First-principles data

double perovskite Ca2O6SbSc, V_O, Wyckoff position 4e (0.36, 0.21, 0.05), at the chemical potential limit most favorable to the defect by r2SCAN with HSE06 band edges (remark: further charges may be stable) → ΔE_f(q = +2) with the Fermi energy at the VBM -3.72 eV, ΔE_f(q = +1) with the Fermi energy at the VBM -0.93 eV, ΔE_f(q = 0) with the Fermi energy at the VBM 1.93 eV
AsCuO4 (space group C2/m), Cu_As, in equilibrium with the host's decomposition products by r2SCAN+rVV10 with HSE06 band edges → ΔE_f(q = -1) with the Fermi energy at the VBM 3.21 eV
AgCd2InSe4 (space group I-42m), In_Cd, at the chemical potential limit most favorable to the defect by r2SCAN+rVV10 with HSE06 band edges → ΔE_f(q = +1) with the Fermi energy at the VBM -0.71 eV, ΔE_f(q = 0) with the Fermi energy at the VBM 0.47 eV
Cd4SSe2Te (space group I-42m), V_Se, at the chemical potential limit most favorable to the defect by r2SCAN+rVV10 with HSE06 band edges (remark: further charges may be stable) → ΔE_f(q = +2) with the Fermi energy at the VBM -0.27 eV, ΔE_f(q = +1) with the Fermi energy at the VBM 1.15 eV, ΔE_f(q = 0) with the Fermi energy at the VBM 1.46 eV
Li3BN2 (space group P21/c), Mg on Li's site, site 4e at 0.24 0.21 0.31, in the growth that favours it most by r2SCAN with HSE06 band edges → ΔE_f(q = +1) with the Fermi energy at the VBM -2.51 eV
CaAl2O4 (space group P21/c), La on Ca's site, site 4e at 0.0 0.21 0.13, in the growth that favours it most by r2SCAN with HSE06 band edges (remark: further charges may be stable) → ΔE_f(q = +1) with the Fermi energy at the VBM -4.29 eV
Ag2CdSiTe4 (space group I-42m), V_Si, at the chemical potential limit most favorable to the defect by r2SCAN+rVV10 with HSE06 band edges → ΔE_f(q = -4) with the Fermi energy at the VBM 5.90 eV
CuSTeY (space group P21/c), Y_Cu, at the chemical potential limit most favorable to the defect by r2SCAN with HSE06 band edges (remark: further charges may be stable) → ΔE_f(q = +2) with the Fermi energy at the VBM 1.33 eV, ΔE_f(q = +1) with the Fermi energy at the VBM 2.43 eV, ΔE_f(q = 0) with the Fermi energy at the VBM 3.55 eV